spinel MgGa2O4 (space group Fd-3m)
functional: r2SCAN meta-GGA
shear modulus μ: 85.3 GPa
elastic modulus (E): 222 GPa
Poisson's ratio ν: 0.30
mass density: 5.22 g/cm3
bulk modulus: 186 GPa
elastic anisotropy (universal index): 1.0
expt.: density 5.33 g/cm³ (inverse spinel), bulk modulus 192 GPa (spinel, single crystal, 298 K, calculated from measured stiffnesses)

GaCuBr₄ (space group No. 5)
functional: HSE06 hybrid DFT
cell volume per atom: 32.6 Å3/atom

FrYS4 (space group P4/nbm)
functional: r²SCAN+rVV10 shifted to the HSE06 gap
calculated absorption onset energy minus bandgap: 1.18 eV
direct absorption onset at α = 10 μm⁻¹: 3.71 eV
coefficient of direct absorption for 589 nm light: 0.00 per μm
theoretical maximum power conversion efficiency of a 0.5 μm thick solar cell from direct absorption: 2.1 %

AlGa₂Au₄Sr (space group No. 166)
functional: r2SCAN meta-GGA
reflectance at a wavelength of 450 nm: 66 %
reflectance at a wavelength of 550 nm: 67 %
reflectance at a wavelength of 633 nm: 65 %
reflectance at a wavelength of 650 nm: 66 %

Sn₃TiS₈ (space group No. 166)
functional: r2SCAN meta-GGA
electron effective mass m*: 0.59 m_e

ordered Mg₀.₅Cd₀.₅O (space group No. 122)
functional: DFT (PBEsol)
lowest zone-centre optic mode frequency (negative when imaginary): 96.32 cm-1

orthorhombic TaLaO₄
functional: HSE06 hybrid DFT
calculated direct band gap: 4.954 eV

CoHg₂KO₄ (space group No. 23)
functional: r²SCAN+U
saturation magnetisation μ_0M_s: 0.36 T

ZnSrAs₂ (space group No. 62)
functional: r2SCAN meta-GGA
cell volume per atom: 23.1 Å3/atom

LaCoP (space group I41md)
functional: r2SCAN meta-GGA
real permittivity ε′ at 633 nm: 3.6
imaginary part of the dielectric constant at a wavelength of 633 nm: 16

GaIn₄Mg₄ (space group No. 139)
functional: r2SCAN meta-GGA
real permittivity ε′ at 633 nm: -39
imaginary part of the dielectric constant at a wavelength of 633 nm: 26

RuCrCa₂O₆ (space group No. 14)
functional: r²SCAN+U
shear modulus μ: 97.7 GPa
elastic modulus (E): 249 GPa
Poisson's ratio ν: 0.27
mass density: 4.95 g/cm3
bulk modulus: 185 GPa
elastic anisotropy (universal index): 0.15